First-principles data

Formula  Symmetry  Case  Method  Remark  Result
LaS(100) (Fm-3m)/B6As(10-11) (R-3m) Schottky contact  -  -  r2SCAN+rVV10 with HSE06 band edges  this method failed a lab check: a barrier's change between two metals on one substrate  Ec − EF at the interface 1.54 eV; EF − Ev at the interface 1.85 eV
AgCuO2  C2/m  electrons as charge carriers  HSE06 with spin–orbit coupling  -  S (300 K, doping 1e+18 cm⁻³) -668 μV/K; S (300 K, doping 1e+19 cm⁻³) -470 μV/K; S (300 K, doping 1e+20 cm⁻³) -273 μV/K; S (300 K, doping 1e+21 cm⁻³) -91 μV/K
HgIn(01-12) (R-3m)/Cu(110) (Fm-3m) stack  -  -  r2SCAN+rVV10  -  ideal work of separation (W_sep) 2.24 J/m2; minimum interfacial distance 2.63 Å; junction contact potential -0.549 eV
Sr3Pt2P4  C2/m  -  r²SCAN  -  elastic tensor component C46 -6.9 GPa
MgLa2TiO6  C2/m  +1.2% uniaxial strain along [001]  HISS  -  computed band-gap energy 5.71 eV
I4mm Pb2ZrTiO6(110) [perovskite (100)] on Pm-3m BaZrO3(100)  -  -  r2SCAN+rVV10  -  ideal work of separation (W_sep) 2.84 J/m2; minimum interfacial distance 1.94 Å; interfacial dipole shift 1.75 eV
beta-Si3N4  P63/m  C on N's site next to interstitial H  PBE0  -  (2+/0) defect level above the top of the valence band 0.45 eV; (0/2−) defect level above the top of the valence band 4.99 eV
ordered Cd0.75Zn0.25O  Pmn21  -  r²SCAN  -  clamped-ion permittivity ε∞ computed with the r2SCAN functional 6.89
RbCu4P3  R-3m  -  MACE-MPA-0 (machine-learned potential)  -  bulk modulus 59 GPa
Cs3FeO4  Imm2  -  r2SCAN+U  -  electron effective mass mn* (density of states) 27 m₀; CB effective density of states at 300 K 3.5e+21 cm⁻³; spacing of the two lowest conduction bands in the spin channel of the CBM 0.35 eV; hole mass 17 m₀; hole density-of-states effective mass 15 m₀; effective valence band density of states (300 K) 1.4e+21 cm⁻³
WPtCu  I4mm  -  LDA  -  DOS within ~0.2 eV of EF 0.488 states/eV per atom; mean Fermi velocity ⟨vF⟩ 4.496 10⁵ m/s
Sr2MgUO6  P21/c  Sr vacancy defect (Vac_Sr)  r2SCAN with HSE06 band edges  -  emission linewidth at 300 K for electron capture by the +1 charge state 0.77 eV